DFT results

r2SCAN gives a (110) slab of Ti₈C₂N₃ in C2/m, #12 (top layer 2 Ti, then CN) a workfunction of 3.33 eV.
r2SCAN predicts that Ba₂TmCu₃O₆ in P4/mmm, #123 has a Néel temperature TN with the 4f magnetic moments neglected of 224 K, a TMF (4f moments excluded) of 382 K, a Curie–Weiss temperature excluding 4f moments of -332 K, an energy width of the spin-wave spectrum of 459 meV, a maximum magnon propagation speed of 140 km s⁻¹ and a slowest spin-wave velocity vsw of 6.9 km s⁻¹.
PET-OMAD-S (machine-learned potential) predicts that ScRhZn₃Cd in R3m, #160 (remark: doubtful: the cell and its end members may not have kept one structure) has a ΔE_mix vs. F4̄3m ScRhZn₄ and F4̄3m ScRhCd₄ of 33.96 meV per atom.
r2SCAN+rVV10 predicts that Ba₆Hf₅S₁₆ in I4/mmm, #139 has a second-order elastic constant C11 of 159 GPa, a second-order elastic constant C12 of 35.2 GPa, a second-order elastic constant C13 of 37.4 GPa, a second-order elastic constant C33 of 146 GPa, a second-order elastic constant C44 of 31.3 GPa and a second-order elastic constant C66 of 36.9 GPa.